First-principles data

r²SCAN gives orthorhombic HgZn17PdTe18 (Pmn2_1) a volume of the conventional unit cell (74 atoms) of 2105 Å³. PBE gives NaLaSn2O6 (Fm-3m) a cell volume V (40 atoms) of 540.1 Å³. MACE-MPA-0 (machine-learned potential) predicts that CoGaO3 (P63/mmc) has a cell volume V of 105.0 Å³ and a number of formula units Z of 2. PBE gives Cs2PtI6 (Fm-3m) a volume of the unit cell (36 atoms) of 1634 Å³ and a volume per atom of 45.38 Å³. r²SCAN+D4 gives BeTe (F-43m) a unit cell volume (Z = 4) of 178.8 Å³ and a volume per atom of 22.36 Å³. CHGNet 0.3.0 (machine-learned potential) predicts that rutile MoO2 (P42/mnm) has a cell volume (6 atoms) of 73.21 Å³. r²SCAN gives AgMgF3 (R-3) a unit cell volume (hexagonal axes) of 399.9 Å³, a number of atoms in the cell of 30 and a volume per atom of 13.33 Å³. PBE gives orthorhombic CsSnClI2 (Pmmm) a conventional cell volume of 220.0 Å³ and a number of formula units Z of 1. HSE06 gives orthorhombic Bi2MoO6 (Aea2) a cell volume V (36 atoms) of 515.9 Å³. r²SCAN+U+rVV10 gives trigonal K3Cu2MnBr9 (P-3m1) a unit cell volume of 407.2 Å³ and a number of formula units Z of 1. r²SCAN+rVV10 predicts that ScTi2PtN (I4/mcm) has a unit cell volume (20 atoms) of 286.6 Å³. r²SCAN predicts that tetragonal Nb4Ir5Al (P4/mmm) has a unit cell volume (Z = 1) of 153.6 Å³. HSE06 predicts that monoclinic SnTiO3 (P2_1/m) has a unit-cell volume (10 atoms) of 149.9 Å³ and a volume per atom of 14.99 Å³. LDA gives orthorhombic Al3GaN2As2 (Amm2) a unit cell volume of 246.9 Å³ and a number of formula units Z of 2. LDA predicts that tetragonal SnWO5 (I4mm) has a cell volume (14 atoms) of 259.5 Å³. r²SCAN gives Mg17Al11Pb (Cm) a unit cell volume (58 atoms) of 1173 Å³.